Calculated properties

| Compound | Symmetry | Case | Method | Remark | Result |
|---|---|---|---|---|---|
| RhV4S8 | P-1 | - | r2SCAN | - | average Bader charge of Rh 0.57 e; average Bader charge of V 1.53 e; average Bader charge of S -0.84 e |
| TiTa4Mo | C2/m | - | r2SCAN | - | average Bader charge of Ti 1.00 e; average Bader charge of Ta -0.07 e; average Bader charge of Mo -0.73 e |
| Y4Mg | I4/mmm | - | r2SCAN | - | average Bader charge of Mg -0.95 e |
| Sr3ZnNb2O9 (strontium zinc niobate) | P-3m1 | - | r2SCAN | - | ab-plane hole mass 0.97 mₑ; c-axis hole mass mh,c 1.1 mₑ |
| Ra2ZnWO6 | Fm-3m | - | PBEsol | without LO-TO splitting | ω_max(Γ) 776 1/cm |
| La4CoAg2 | C2/m | - | r2SCAN | - | total magnetic moment per atom 0.14 Bohr magnetons per atom |
| I-42d AgInS2(110) on I-42d AgInSe2(110), fit 2 | - | - | r²SCAN+rVV10 | not checked against measurements | VBO (AgInS2 − AgInSe2) -0.28 eV; CBO (AgInS2 − AgInSe2) 0.17 eV |
| Ba4SiCl4 | C2/m | point defect K_Ba (next to 4 Cl and 2 Si), 1 of 12 replaced | r²SCAN+D4 | - | calculated maximum bandgap in the neighbourhood of the Fermi energy 0.339 eV; calculated energy gap between occupied and unoccupied states 0.000 eV |
| Mg3Rh2Ag3 | P-62m | - | r2SCAN | - | CIE L* 79; a* 6; CIE 1976 b* coordinate 0.00; C*ab 6 |
| Ta7(P2O7)8 | P-1 | - | r2SCAN | - | mean Bader atomic volume of tantalum 9.6 Å³; mean Bader atomic volume of phosphorus 2.9 Å³; mean Bader atomic volume of oxygen 16.9 Å³ |
| SmDy2YN4 | P2/m | - | r2SCAN | 4f levels left out | convex hull distance ΔE_hull 10 meV per atom; density 8.58 g/cc |
| TiV2C3 | C2/m | - | r²SCAN+DMFT at 600 K with a fixed double counting, paramagnetic | - | charge gap of the paramagnetic DMFT solution 0.0 eV; effective mass enhancement from dynamical mean-field theory 1.17; instantaneous local moment (DFT+DMFT) 1.709 μ_B |
| Sr2(CN2)Cl2 | C2/m | point defect N_Cl | r²SCAN with HSE06 band edges | further charges may be stable | spectral width of the emission at T = 300 K (e⁻ capture, initial q = 0) 0.63 eV |
| a-Al2O3 | - | point defect Cl_O, avg. over sites, EF = 0 at the VBM, Cl2 and O2 molecule references | HSE06 | this method failed its lab check; a learned potential made the glass; the carrier often lies away from the defect | defect formation energy (q = 0) 5.53 eV; defect formation energy (q = -1) 10.00 eV |
| copper monotelluride (001) (Pmmn)/Bi2GeO5(110) (Cmc21) interface | - | - | r²SCAN+rVV10 | this method failed a lab check: work of separation | work of separation 0.198 J/m2 |
| CsKSb2SSe3 | P1 | - | GAM | - | bulk elastic modulus 9 GPa |